DFT results

Q: What does r2SCAN give for orthorhombic HfTiZn2In intermetallic [Amm2]?
A: The net magnetic moment per formula unit is 0.00 μB.